Computed values

[DFT (r2SCAN)] Hf9Ta2NbO3 (hafnium tantalum niobium oxide) (space group P-3m1, trigonal), -2.25% uniaxial strain along [0001]: mean ε_trans = 0.499 %
[DFT (r2SCAN)] InAl2N3 (indium aluminum nitride) (space group P3m1, trigonal), +1% uniaxial strain along [0001]: mean ε_trans = -0.196 %
[DFT (r2SCAN)] intermetallic Hf3Pt2NiAl3 (space group P-62m, hexagonal), +0.8% uniaxial strain along [0001]: mean ε_trans = -0.320 %
[HSE06+D3] ordered HfPtS1.5Se2.5 (space group P3m1, trigonal), +1% uniaxial strain along [1-100]: mean ε_trans = -0.276 %
[hybrid DFT (HSE06)] KB3S5 (space group P1, triclinic), -2.4% uniaxial strain along [010]: mean ε_trans = 0.414 %
[DFT-PBEsol] intermetallic CrAu2Ni (space group I-4m2, tetragonal), -3.6% uniaxial strain along [110]: mean ε_trans = 1.052 %
[r²SCAN+D3(BJ)] PtSnTe3S (space group P3m1), +1% uniaxial strain along [11-20]: mean ε_trans = -0.508 %
[DFT (r2SCAN)] Al2PBi (space group I-42d, tetragonal), +3% uniaxial strain along [001]: mean ε_trans = -0.951 %